Calculated properties

We ran DFT (PBEsol) on Zr_Y (17-fold site) in monoclinic Y3Ag3Ga8 (C2/m, No. 12) (1 in 6) and found that its substitution energy E_sub is 1.11 eV.
We ran hybrid DFT (HSE06) on Nb_Si (site 2 of 4) in triclinic silica (P1, No. 1) (1 in 16) (remark: doubtful: it includes the strain energy of another functional's geometry) and found that its substitution energy E_sub is 2.46 eV.
When Sb_V in bcc vanadium (1 in 32) is calculated with hybrid DFT (HSE06) (remark: doubtful: it includes the strain energy of another functional's geometry), the substitution energy E_sub is -1.61 eV.
When Ta_Zr in monoclinic Rb2Ag2ZrS2Se2 (C2, No. 5) (1 in 4) is calculated with DFT (r2SCAN), the substitution energy E_sub is 2.85 eV.